Computed values

According to r2SCAN, CaLa2MgCo [P4/mmm] (remark: metallic, and in good metals electrons carry most of the heat) has a B/G of 1.93, a longitudinal wave velocity of 3.80 km s⁻¹, a v_t of 2.10 km s⁻¹, an average sound velocity of 2.34 km s⁻¹, a Debye temperature T_D of 224 K and a minimum lattice contribution to the thermal conductivity of 0.46 W/(m·K).
At the r2SCAN+rVV10 level, cubic K2PtBr6 [Fm-3m] shows a B/G of 2.05, a longitudinal wave velocity of 2.65 km s⁻¹, a v_t of 1.44 km s⁻¹, an average sound velocity of 1.61 km s⁻¹, a Debye temperature T_D of 155 K and a minimum lattice contribution to the thermal conductivity of 0.32 W/(m·K).
At the r2SCAN+rVV10 level, orthorhombic Bi5Cu2Rb3S10 [#58] shows a B/G of 1.79, a longitudinal wave velocity of 3.46 km s⁻¹, a v_t of 1.96 km s⁻¹, an average sound velocity of 2.18 km s⁻¹, a Debye temperature T_D of 218 K and a minimum lattice contribution to the thermal conductivity of 0.47 W/(m·K).
At the r2SCAN level, triclinic Ag5O10P2 [#2] shows a B/G of 2.60, a longitudinal wave velocity of 4.04 km s⁻¹, a v_t of 2.03 km s⁻¹, an average sound velocity of 2.28 km s⁻¹, a Debye temperature T_D of 285 K and a minimum lattice contribution to the thermal conductivity of 0.80 W/(m·K).